First-principles data

Q: What does r2SCAN meta-GGA give for monoclinic Cu6Au2Zn (C2/m, No. 12)?
A: The imaginary dielectric function ε2 (interband only) at 0.5 eV is 102, the imaginary dielectric function ε2 (interband only) at 0.75 eV is 77, the imaginary dielectric function ε2 (interband only) at 1 eV is 43, the imaginary dielectric function ε2 (interband only) at 1.25 eV is 23, the imaginary dielectric function ε2 (interband only) at 1.5 eV is 13 and the imaginary dielectric function ε2 (interband only) at 2 eV is 9.3.

Task: estimate the r2SCAN meta-GGA result for tetragonal ordered W0.8Mo0.2 (I4/m, No. 87).
Answer: imaginary dielectric function ε2 (interband only) at 3 eV 22 and imaginary dielectric function ε2 (interband only) at 5 eV 23

Q: What does r2SCAN meta-GGA give for orthorhombic MgPd5Au6 (Immm, No. 71)?
A: The imaginary dielectric function ε2 (interband only) at 0.5 eV is 53, the imaginary dielectric function ε2 (interband only) at 0.75 eV is 25, the imaginary dielectric function ε2 (interband only) at 1 eV is 22, the imaginary dielectric function ε2 (interband only) at 1.25 eV is 23, the imaginary dielectric function ε2 (interband only) at 1.5 eV is 20 and the imaginary dielectric function ε2 (interband only) at 2 eV is 16.

Q: What does r2SCAN meta-GGA give for orthorhombic SrLaAgAu (Amm2, No. 38)?
A: The imaginary dielectric function ε2 (interband only) at 0.5 eV is 81, the imaginary dielectric function ε2 (interband only) at 0.75 eV is 53, the imaginary dielectric function ε2 (interband only) at 1 eV is 31, the imaginary dielectric function ε2 (interband only) at 1.25 eV is 20, the imaginary dielectric function ε2 (interband only) at 1.5 eV is 13 and the imaginary dielectric function ε2 (interband only) at 2 eV is 7.6.

Q: What does r2SCAN meta-GGA give for hexagonal Sc3NiIn5 (P-62m, No. 189)?
A: The imaginary dielectric function ε2 (interband only) at 0.5 eV is 46, the imaginary dielectric function ε2 (interband only) at 0.75 eV is 34, the imaginary dielectric function ε2 (interband only) at 1 eV is 26, the imaginary dielectric function ε2 (interband only) at 1.25 eV is 28, the imaginary dielectric function ε2 (interband only) at 1.5 eV is 30 and the imaginary dielectric function ε2 (interband only) at 2 eV is 18.

Q: What does r2SCAN meta-GGA give for cubic Ta3Al2N (P4132, No. 213)?
A: The imaginary dielectric function ε2 (interband only) at 3 eV is 16 and the imaginary dielectric function ε2 (interband only) at 5 eV is 10.

Q: What does r2SCAN meta-GGA give for Pd8GaBi2 (C2/m)?
A: The imaginary dielectric function ε2 (interband only) at 3 eV is 11 and the imaginary dielectric function ε2 (interband only) at 5 eV is 6.5.

Q: What does r2SCAN meta-GGA give for tetragonal CaFe2Si2 (I4/mmm, No. 139)?
A: The imaginary dielectric function ε2 (interband only) at 0.5 eV is 38, the imaginary dielectric function ε2 (interband only) at 0.75 eV is 38, the imaginary dielectric function ε2 (interband only) at 1 eV is 28, the imaginary dielectric function ε2 (interband only) at 1.25 eV is 25, the imaginary dielectric function ε2 (interband only) at 1.5 eV is 24 and the imaginary dielectric function ε2 (interband only) at 2 eV is 18.

Q: What does r2SCAN meta-GGA give for RbAg5Se3 (P4/nbm)?
A: The imaginary dielectric function ε2 (interband only) at 3 eV is 7.0 and the imaginary dielectric function ε2 (interband only) at 5 eV is 8.2.

Q: What does r2SCAN meta-GGA give for Y2Ni3Rh (R-3m)?
A: The imaginary dielectric function ε2 (interband only) at 0.5 eV is 54, the imaginary dielectric function ε2 (interband only) at 0.75 eV is 58, the imaginary dielectric function ε2 (interband only) at 1 eV is 58, the imaginary dielectric function ε2 (interband only) at 1.25 eV is 32, the imaginary dielectric function ε2 (interband only) at 1.5 eV is 27 and the imaginary dielectric function ε2 (interband only) at 2 eV is 25.

Task: estimate the r2SCAN meta-GGA result for orthorhombic Zr2Ni3 (Fdd2, No. 43).
Answer: imaginary dielectric function ε2 (interband only) at 0.5 eV 89, imaginary dielectric function ε2 (interband only) at 0.75 eV 56, imaginary dielectric function ε2 (interband only) at 1 eV 39, imaginary dielectric function ε2 (interband only) at 1.25 eV 37, imaginary dielectric function ε2 (interband only) at 1.5 eV 32 and imaginary dielectric function ε2 (interband only) at 2 eV 30

Task: estimate the r2SCAN meta-GGA result for hexagonal CaZnGa (P63/mmc, No. 194).
Answer: imaginary dielectric function ε2 (interband only) at 3 eV 7.3 and imaginary dielectric function ε2 (interband only) at 5 eV 5.1

Q: What does r2SCAN meta-GGA give for TaNi2Pt (I-4m2)?
A: The imaginary dielectric function ε2 (interband only) at 3 eV is 27 and the imaginary dielectric function ε2 (interband only) at 5 eV is 9.0.

Task: estimate the r2SCAN meta-GGA result for hexagonal Ta6NiGa2 (P-62m, No. 189).
Answer: imaginary dielectric function ε2 (interband only) at 3 eV 18 and imaginary dielectric function ε2 (interband only) at 5 eV 12

Task: estimate the r2SCAN meta-GGA result for orthorhombic ZrTaC (Pmmn, No. 59).
Answer: imaginary dielectric function ε2 (interband only) at 3 eV 12 and imaginary dielectric function ε2 (interband only) at 5 eV 10

Q: What does r2SCAN meta-GGA give for tetragonal LaZnGa3 (I4mm, No. 107)?
A: The imaginary dielectric function ε2 (interband only) at 3 eV is 20 and the imaginary dielectric function ε2 (interband only) at 5 eV is 6.6.

Q: What does r2SCAN meta-GGA give for rhombohedral Pd3AgSb8 (R-3, No. 148)?
A: The imaginary dielectric function ε2 (interband only) at 3 eV is 17 and the imaginary dielectric function ε2 (interband only) at 5 eV is 4.5.

Task: estimate the r2SCAN meta-GGA result for tetragonal La2RuIn8 (P4/mmm, No. 123).
Answer: imaginary dielectric function ε2 (interband only) at 3 eV 11 and imaginary dielectric function ε2 (interband only) at 5 eV 8.3

Task: estimate the r2SCAN meta-GGA result for Mg5Rh2 (P63/mmc).
Answer: imaginary dielectric function ε2 (interband only) at 3 eV 11 and imaginary dielectric function ε2 (interband only) at 5 eV 3.4

Task: estimate the r2SCAN meta-GGA result for monoclinic Mg3In7 (C2/m, No. 12).
Answer: imaginary dielectric function ε2 (interband only) at 3 eV 4.5 and imaginary dielectric function ε2 (interband only) at 5 eV 0.95

Q: What does r2SCAN meta-GGA give for tetragonal MnAu5 (P4/mmm, No. 123)?
A: The imaginary dielectric function ε2 (interband only) at 0.5 eV is 51, the imaginary dielectric function ε2 (interband only) at 0.75 eV is 40, the imaginary dielectric function ε2 (interband only) at 1 eV is 29, the imaginary dielectric function ε2 (interband only) at 1.25 eV is 14, the imaginary dielectric function ε2 (interband only) at 1.5 eV is 9.9 and the imaginary dielectric function ε2 (interband only) at 2 eV is 5.4.

Task: estimate the r2SCAN meta-GGA result for tetragonal V12MoRu3 (P4/mmm, No. 123).
Answer: imaginary dielectric function ε2 (interband only) at 3 eV 28 and imaginary dielectric function ε2 (interband only) at 5 eV 12

Q: What does r2SCAN meta-GGA give for monoclinic CuFeS4 (P2/m, No. 10)?
A: The imaginary dielectric function ε2 (interband only) at 3 eV is 9.9 and the imaginary dielectric function ε2 (interband only) at 5 eV is 7.0.

Q: What does r2SCAN meta-GGA give for orthorhombic ScHfPd4Si2 (Amm2, No. 38)?
A: The imaginary dielectric function ε2 (interband only) at 3 eV is 13 and the imaginary dielectric function ε2 (interband only) at 5 eV is 7.7.